Simulation summary

Ag2Ni3F8 (C2/m)
functional: r2SCAN+U
electron density of states mass: 0.34 m_e
effective density of conduction states at 300 K: 4.9e+18 per cm³
distance to the next conduction band of its spin: 3.94 eV
distance to the conduction bottom of the other spin: 0.11 eV
hole mass: 14 m_e
hole density of states mass: 8.6 m_e

Ca2Mn(BO3)2 (P-1)
functional: r2SCAN+U
electron density of states mass: 0.83 m_e
effective density of conduction states at 300 K: 1.9e+19 per cm³
distance to the next conduction band of its spin: 0.64 eV
hole mass: 25 m_e
hole density of states mass: 14 m_e
effective density of valence states at 300 K: 1.3e+21 per cm³

CuMgFeF6 (P42nm)
functional: r2SCAN+U
electron density of states mass: 5.2 m_e
effective density of conduction states at 300 K: 2.9e+20 per cm³
distance to the next conduction band of its spin: 0.07 eV
hole mass: 12 m_e
hole density of states mass: 20 m_e
effective density of valence states at 300 K: 2.2e+21 per cm³

Cs2Sn(NH2)6 (P-3)
functional: r2SCAN+rVV10
electron density of states mass: 0.37 m_e
effective density of conduction states at 300 K: 5.7e+18 per cm³
distance to the next conduction band: 1.71 eV
hole mass: 3.1 m_e
hole density of states mass: 7.4 m_e
effective density of valence states at 300 K: 5.1e+20 per cm³

Ca3V2O3S4 (P63)
functional: r2SCAN meta-GGA
electron density of states mass: 4.2 m_e
effective density of conduction states at 300 K: 2.1e+20 per cm³
distance to the next conduction band of its spin: 0.46 eV
distance to the conduction bottom of the other spin: 0.44 eV
hole mass: 1.8 m_e
hole density of states mass: 6.2 m_e

C11H19NO (P21)
functional: r2SCAN+rVV10
electron density of states mass: 6.4 m_e
effective density of conduction states at 300 K: 4.1e+20 per cm³
distance to the next conduction band: 0.00 eV
hole mass: 3.9 m_e
hole density of states mass: 5.1 m_e
effective density of valence states at 300 K: 2.9e+20 per cm³

Ba3Ca(CN2)N2 (Pnma)
functional: r2SCAN meta-GGA
electron density of states mass: 1.1 m_e
effective density of conduction states at 300 K: 2.8e+19 per cm³
distance to the next conduction band: 0.02 eV
hole mass: 12 m_e
hole density of states mass: 15 m_e
effective density of valence states at 300 K: 1.4e+21 per cm³

Na3AmCl6 (R3)
functional: r2SCAN+rVV10
electron density of states mass: 19 m_e
effective density of conduction states at 300 K: 2.1e+21 per cm³
distance to the next conduction band of its spin: 3.71 eV
distance to the conduction bottom of the other spin: 2.56 eV
hole mass: 46 m_e
hole density of states mass: 14 m_e

Fr2LuInI6 (Fm-3m)
functional: r2SCAN+rVV10
electron density of states mass: 0.99 m_e
effective density of conduction states at 300 K: 2.5e+19 per cm³
distance to the next conduction band: 0.36 eV
hole mass: 0.58 m_e
hole density of states mass: 1.4 m_e
effective density of valence states at 300 K: 4.3e+19 per cm³

LiHoSe2 (R-3m)
functional: r2SCAN meta-GGA
electron density of states mass: 1.2 m_e
effective density of conduction states at 300 K: 3.1e+19 per cm³
distance to the next conduction band: 2.56 eV
hole mass: 0.77 m_e
hole density of states mass: 2.2 m_e
effective density of valence states at 300 K: 8.1e+19 per cm³

ZnBeTe2 (P-4m2)
functional: r2SCAN+rVV10
electron density of states mass: 0.32 m_e
effective density of conduction states at 300 K: 4.5e+18 per cm³
distance to the next conduction band: 0.29 eV
hole mass: 0.41 m_e
hole density of states mass: 0.92 m_e
effective density of valence states at 300 K: 2.2e+19 per cm³

C3H6N6O (P21/c)
functional: r2SCAN+rVV10
electron density of states mass: 12 m_e
effective density of conduction states at 300 K: 1e+21 per cm³
distance to the next conduction band: 0.00 eV
hole density of states mass: 28 m_e
effective density of valence states at 300 K: 3.8e+21 per cm³
distance to the next valence band: 0.00 eV